Simulation summary

| compound | symmetry | system | method | result |
|---|---|---|---|---|
| Na2SrNpO4 | P2/m, No. 10 | - | DFT-r2SCAN | electron density of states mass 2.3 m_e; effective density of conduction states at 300 K 8.7e+19 per cm³; distance to the next conduction band of its spin 0.14 eV; distance to the conduction bottom of the other spin 0.34 eV; hole mass 6.5 m_e; hole density of states mass 6.4 m_e |
| MgCrVO4 | Imma, No. 74 | - | r2SCAN+U | lowest optical vibration -649 cm⁻¹ |
| RbCr(C2O4)2·2H2O | C2/m, No. 12 | - | r2SCAN+U | mean Bader charge (Rb) 0.92 e; mean Bader charge (Cr) 1.94 e; mean Bader charge (H) 0.66 e; mean Bader charge (C) 1.73 e; mean Bader charge (O) -1.24 e |
| LiVP2Se6 | C2, No. 5 | - | DFT-r2SCAN | barrier to sliding 0.69 meV/Å²; barrier to sliding, at the harder gap if there are two 0.69 meV/Å² |
| Sc5WRu6(001) surface | Cmmm, No. 65 | outermost layer a half-occupied layer of Sc, subsurface 3 Ru | DFT-r2SCAN | surface energy 2.41 J/m² |
| Nb5Mo4Rh | P4/mmm | - | DFT-r2SCAN | resistivity times mean free path along worst axis 18.0 ×10⁻¹⁶ Ω m² |
| Sc4NiGe3 | Pmm2 | - | DFT-r2SCAN | mean Bader charge (Sc) 1.50 e; mean Bader charge (Ni) -1.51 e; mean Bader charge (Ge) -1.50 e |
| CoPtNi2Al4 | I4/mmm, No. 139 | - | MGGAC | density of states within about 0.4 eV of the Fermi level 0.309 states/eV per atom; spin polarisation near the Fermi level -4.91 %; largest spin moment on one atom 1.449 μB |